Computed values

BiScS$_{3}$ in No. 161, vacancy-mediated Sc self-diffusion, ion charge: 3, path: the easiest that leads in all three directions
functional: r²SCAN on a learned potential's paths
energy barrier to migration in three dimensions using only the diffusing ion's own sites: 2.55 eV